Simulation summary

According to r2SCAN, Sc3Ni11Ge4 (space group P63/mmc) has an electron occupation of the 4p subshell per germanium atom of 3.3 and a DOS-weighted average of E − EF over occupied Ge 4p states of -4.18 eV.
At the r2SCAN level, the Ca-Ir-Au-Ga compound CaIrAuGa2 (space group P4/nmm) shows an electron occupation of the 4p subshell per gallium atom of 2.4 and a DOS-weighted average of E − EF over occupied Ga 4p states of -3.42 eV.
According to r2SCAN, hcp Sc has an electron occupation of the 3d subshell per scandium atom of 1.9 and a DOS-weighted average of E − EF over occupied Sc 3d states of -0.97 eV.
At the r2SCAN level, Zr2CoPdCu2In2 (space group P-4m2) shows an electron occupation of the 4d subshell per zirconium atom of 3.2, a DOS-weighted average of E − EF over occupied Zr 4d states of -2.39 eV, an electron occupation of the 3d subshell per cobalt atom of 7.7, a DOS-weighted average of E − EF over occupied Co 3d states of -2.40 eV, an electron occupation of the 4d subshell per palladium atom of 9.3 and a DOS-weighted average of E − EF over occupied Pd 4d states of -3.56 eV.
According to r2SCAN, the Sc-Ru-Cu compound Sc4RuCu2 (space group R-3m) has an electron occupation of the 3d subshell per scandium atom of 1.9, a DOS-weighted average of E − EF over occupied Sc 3d states of -1.81 eV, an electron occupation of the 4d subshell per ruthenium atom of 7.6, a DOS-weighted average of E − EF over occupied Ru 4d states of -2.16 eV, an electron occupation of the 3d subshell per copper atom of 9.6 and a DOS-weighted average of E − EF over occupied Cu 3d states of -3.62 eV.
At the r²SCAN+rVV10 level, Rb6MnS4 (space group P63mc) shows an electron occupation of the 4p subshell per rubidium atom of 6.0, a mean energy of the filled rubidium 4p states measured from the valence band edge of -11.24 eV, an electron occupation of the 3d subshell per manganese atom of 5.4, a mean energy of the filled manganese 3d states measured from the valence band edge of -2.07 eV, an electron occupation of the 3p subshell per sulfur atom of 5.4 and a mean energy of the filled sulfur 3p states measured from the valence band edge of -1.41 eV.
According to r2SCAN, La3Ga3Si (space group Imm2) has an electron occupation of the 5d subshell per lanthanum atom of 2.1, a DOS-weighted average of E − EF over occupied La 5d states of -1.57 eV, an electron occupation of the 4f subshell per lanthanum atom of 0.1, a DOS-weighted average of E − EF over occupied La 4f states of -1.29 eV, an electron occupation of the 4s subshell per gallium atom of 1.1 and a DOS-weighted average of E − EF over occupied Ga 4s states of -6.22 eV.
At the r²SCAN+U level, vanadium oxide (VO2) (space group C2/c) shows an electron occupation of the 3d subshell per vanadium atom of 2.9, a mean energy of the filled vanadium 3d states measured from the valence band edge of -3.77 eV, an electron occupation of the 2p subshell per oxygen atom of 4.8 and a mean energy of the filled oxygen 2p states measured from the valence band edge of -4.08 eV.
According to r2SCAN, CuRhSe4 (space group C2/m) has an electron occupation of the 3d subshell per copper atom of 9.6, a DOS-weighted average of E − EF over occupied Cu 3d states of -2.99 eV, an electron occupation of the 4d subshell per rhodium atom of 7.9, a DOS-weighted average of E − EF over occupied Rh 4d states of -2.83 eV, an electron occupation of the 4p subshell per selenium atom of 4.3 and a DOS-weighted average of E − EF over occupied Se 4p states of -3.69 eV.
According to r²SCAN+rVV10, copper nickel manganese selenide (CuNiMnSe3) (space group P2_1/m) has an electron occupation of the 3d subshell per copper atom of 9.6, a DOS-weighted average of E − EF over occupied Cu 3d states of -2.80 eV, an electron occupation of the 3d subshell per nickel atom of 8.7, a DOS-weighted average of E − EF over occupied Ni 3d states of -2.31 eV, an electron occupation of the 3d subshell per manganese atom of 5.5 and a DOS-weighted average of E − EF over occupied Mn 3d states of -3.12 eV.
At the r2SCAN level, the Rh-Cu-Zn-In compound RhCuZnIn (space group F-43m) shows an electron occupation of the 5s subshell per indium atom of 1.2, a DOS-weighted average of E − EF over occupied In 5s states of -6.85 eV, an electron occupation of the 5p subshell per indium atom of 2.7 and a DOS-weighted average of E − EF over occupied In 5p states of -3.86 eV.
At the r²SCAN+rVV10 level, C11H14Cl3NO6 (space group P2_1) shows an electron occupation of the 2p subshell per carbon atom of 2.5, a mean energy of the filled carbon 2p states measured from the valence band edge of -5.15 eV, an electron occupation of the 1s subshell per hydrogen atom of 0.7, a mean energy of the filled hydrogen 1s states measured from the valence band edge of -4.80 eV, an electron occupation of the 2p subshell per oxygen atom of 4.5 and a mean energy of the filled oxygen 2p states measured from the valence band edge of -3.49 eV.
According to r2SCAN, the Ti-Ta-Nb compound TiTa5Nb4 (space group C2/m) has an electron occupation of the 3d subshell per titanium atom of 2.8, a DOS-weighted average of E − EF over occupied Ti 3d states of -1.27 eV, an electron occupation of the 5d subshell per tantalum atom of 4.0, a DOS-weighted average of E − EF over occupied Ta 5d states of -1.67 eV, an electron occupation of the 4d subshell per niobium atom of 4.3 and a DOS-weighted average of E − EF over occupied Nb 4d states of -1.66 eV.
At the r2SCAN level, ordered Zr2In0.5Al0.5C (space group P-6m2) shows an electron occupation of the 4d subshell per zirconium atom of 2.9, a DOS-weighted average of E − EF over occupied Zr 4d states of -2.30 eV, an electron occupation of the 5s subshell per indium atom of 1.2, a DOS-weighted average of E − EF over occupied In 5s states of -5.15 eV, an electron occupation of the 5p subshell per indium atom of 2.2 and a DOS-weighted average of E − EF over occupied In 5p states of -2.18 eV.
According to r2SCAN, LiTl2AlF6 (space group Fm-3m) has an electron occupation of the 6s subshell per thallium atom of 1.8, a mean energy of the filled thallium 6s states measured from the valence band edge of -1.66 eV, an electron occupation of the 6p subshell per thallium atom of 0.4, a mean energy of the filled thallium 6p states measured from the valence band edge of -3.69 eV, an electron occupation of the 3p subshell per aluminum atom of 0.6 and a mean energy of the filled aluminum 3p states measured from the valence band edge of -4.83 eV.
At the r2SCAN level, lanthanum rhenium oxide (La4Re6O19) (space group I23) shows an electron occupation of the 5d subshell per lanthanum atom of 1.0, a DOS-weighted average of E − EF over occupied La 5d states of -5.38 eV, an electron occupation of the 4f subshell per lanthanum atom of 0.2, a DOS-weighted average of E − EF over occupied La 4f states of -4.15 eV, an electron occupation of the 5d subshell per rhenium atom of 4.5 and a DOS-weighted average of E − EF over occupied Re 5d states of -5.15 eV.
At the r²SCAN+rVV10 level, cotunnite-type PbBr2 (space group Pnma) shows an electron occupation of the 6s subshell per lead atom of 2.0, a mean energy of the filled lead 6s states measured from the valence band edge of -6.31 eV, an electron occupation of the 6p subshell per lead atom of 1.4, an electron occupation of the 4p subshell per bromine atom of 5.4 and a mean energy of the filled bromine 4p states measured from the valence band edge of -1.39 eV.
According to r2SCAN, Dy3CuGeS7 (space group P6_3) has an electron occupation of the 5d subshell per dysprosium atom of 1.8, an electron occupation of the 3d subshell per copper atom of 9.7, a mean energy of the filled copper 3d states measured from the valence band edge of -1.80 eV, an electron occupation of the 4s subshell per germanium atom of 1.2, a mean energy of the filled germanium 4s states measured from the valence band edge of -10.41 eV and an electron occupation of the 4p subshell per germanium atom of 2.2.
At the r2SCAN level, the Sc-Co-Ni-Pt compound Sc4CoNi2Pt (space group R-3m) shows an electron occupation of the 3d subshell per scandium atom of 1.9, a DOS-weighted average of E − EF over occupied Sc 3d states of -2.32 eV, an electron occupation of the 3d subshell per cobalt atom of 7.9, a DOS-weighted average of E − EF over occupied Co 3d states of -2.14 eV, an electron occupation of the 3d subshell per nickel atom of 8.8 and a DOS-weighted average of E − EF over occupied Ni 3d states of -2.26 eV.
At the r²SCAN+rVV10 level, AgTe4Se7 (space group Cm) shows an electron occupation of the 4d subshell per silver atom of 9.8, a DOS-weighted average of E − EF over occupied Ag 4d states of -4.20 eV, an electron occupation of the 5s subshell per tellurium atom of 1.9, a DOS-weighted average of E − EF over occupied Te 5s states of -11.85 eV, an electron occupation of the 5p subshell per tellurium atom of 3.5 and a DOS-weighted average of E − EF over occupied Te 5p states of -4.37 eV.
At the r²SCAN+rVV10 level, C14H12N2O4SZn (space group P-1) shows an electron occupation of the 2p subshell per nitrogen atom of 3.7, a mean energy of the filled nitrogen 2p states measured from the valence band edge of -4.65 eV, an electron occupation of the 1s subshell per hydrogen atom of 0.7, a mean energy of the filled hydrogen 1s states measured from the valence band edge of -5.13 eV, an electron occupation of the 3d subshell per zinc atom of 9.9 and a mean energy of the filled zinc 3d states measured from the valence band edge of -4.73 eV.
At the r2SCAN level, Zr4CN3 (space group R-3m) shows an electron occupation of the 4d subshell per zirconium atom of 2.5, a DOS-weighted average of E − EF over occupied Zr 4d states of -4.14 eV, an electron occupation of the 2p subshell per carbon atom of 3.3, a DOS-weighted average of E − EF over occupied C 2p states of -3.44 eV, an electron occupation of the 2p subshell per nitrogen atom of 4.2 and a DOS-weighted average of E − EF over occupied N 2p states of -5.13 eV.
According to r2SCAN, lanthanum palladium zinc phosphide (La2Pd4ZnP3) (space group P-4m2) has an electron occupation of the 5d subshell per lanthanum atom of 2.2, a DOS-weighted average of E − EF over occupied La 5d states of -2.82 eV, an electron occupation of the 4f subshell per lanthanum atom of 0.2, a DOS-weighted average of E − EF over occupied La 4f states of -2.16 eV, an electron occupation of the 4d subshell per palladium atom of 9.2 and a DOS-weighted average of E − EF over occupied Pd 4d states of -3.71 eV.
At the r²SCAN+rVV10 level, bismuth copper gallium selenide (BiCu2GaSe4) (space group I-42m) shows an electron occupation of the 6s subshell per bismuth atom of 2.0, a mean energy of the filled bismuth 6s states measured from the valence band edge of -11.02 eV, an electron occupation of the 6p subshell per bismuth atom of 2.3, an electron occupation of the 3d subshell per copper atom of 9.8, a mean energy of the filled copper 3d states measured from the valence band edge of -1.89 eV and an electron occupation of the 4s subshell per gallium atom of 1.1.
At the r²SCAN+rVV10 level, cesium thallium rhenium oxide (CsTlRe2O8) (space group P-3m1) shows an electron occupation of the 5d subshell per rhenium atom of 3.9, a mean energy of the filled rhenium 5d states measured from the valence band edge of -4.49 eV, an electron occupation of the 2p subshell per oxygen atom of 4.7 and a mean energy of the filled oxygen 2p states measured from the valence band edge of -2.36 eV.
At the r2SCAN level, Ti3V3Sn2 (space group R32) shows an electron occupation of the 5p subshell per tin atom of 3.3 and a DOS-weighted average of E − EF over occupied Sn 5p states of -3.27 eV.
According to r²SCAN+U, CsVF4 (space group P2/c) has an electron occupation of the 5p subshell per cesium atom of 6.0, a mean energy of the filled cesium 5p states measured from the valence band edge of -7.38 eV, an electron occupation of the 3d subshell per vanadium atom of 2.9, a mean energy of the filled vanadium 3d states measured from the valence band edge of -2.33 eV, an electron occupation of the 2p subshell per fluorine atom of 5.7 and a mean energy of the filled fluorine 2p states measured from the valence band edge of -4.61 eV.
According to r2SCAN, the Sr-Mg-Cu-Ga compound SrMgCu2Ga2 (space group P-3m1) has an electron occupation of the 3d subshell per copper atom of 9.7, a DOS-weighted average of E − EF over occupied Cu 3d states of -3.34 eV, an electron occupation of the 4s subshell per gallium atom of 1.5, a DOS-weighted average of E − EF over occupied Ga 4s states of -6.34 eV, an electron occupation of the 4p subshell per gallium atom of 3.1 and a DOS-weighted average of E − EF over occupied Ga 4p states of -2.40 eV.
At the r2SCAN level, Gd5O4(TeO3)2Br3 (space group C2/m) shows an electron occupation of the 5d subshell per gadolinium atom of 1.2, a mean energy of the filled gadolinium 5d states measured from the valence band edge of -2.34 eV, an electron occupation of the 4f subshell per gadolinium atom of 7.1, a mean energy of the filled gadolinium 4f states measured from the valence band edge of -2.46 eV, an electron occupation of the 5s subshell per tellurium atom of 1.3 and a mean energy of the filled tellurium 5s states measured from the valence band edge of -8.25 eV.
At the r²SCAN+rVV10 level, Cs2ZnPo2 (space group Ibam) shows an electron occupation of the 5p subshell per cesium atom of 6.0, a mean energy of the filled cesium 5p states measured from the valence band edge of -8.67 eV, an electron occupation of the 3d subshell per zinc atom of 10, a mean energy of the filled zinc 3d states measured from the valence band edge of -6.46 eV, an electron occupation of the 6p subshell per polonium atom of 5.2 and a mean energy of the filled polonium 6p states measured from the valence band edge of -1.09 eV.
According to r²SCAN+rVV10, C18H22CuN4O8S2 (space group P-1) has an electron occupation of the 2p subshell per nitrogen atom of 4.1, a mean energy of the filled nitrogen 2p states measured from the valence band edge of -6.24 eV, an electron occupation of the 1s subshell per hydrogen atom of 0.6, a mean energy of the filled hydrogen 1s states measured from the valence band edge of -6.70 eV, an electron occupation of the 3d subshell per copper atom of 9.3 and a mean energy of the filled copper 3d states measured from the valence band edge of -2.47 eV.
According to r2SCAN, cesium lead vanadium oxide (Cs2PbV2O7) (space group R-3m) has an electron occupation of the 3d subshell per vanadium atom of 3.0, a mean energy of the filled vanadium 3d states measured from the valence band edge of -2.96 eV, an electron occupation of the 2p subshell per oxygen atom of 4.9 and a mean energy of the filled oxygen 2p states measured from the valence band edge of -1.90 eV.